First-principles data

According to HSE06 hybrid DFT, Zn5S3Te2 (C2) (+3% uniaxial strain along [010]) has a calculated bandgap of 2.38 eV.
At the vdW-DF2 level, PtSe2 (No. 166) shows a bulk modulus B of 32 GPa.
According to r2SCAN meta-GGA, Ag2In7Sr3 (No. 166) has a Re ε_r at 633 nm wavelength of -12 and an ε″(633 nm) of 16.
According to r2SCANh, Al2Mg2N4Sr (No. 8) (remark: without LO-TO splitting) has a top zone-centre optical mode of 786 1/cm.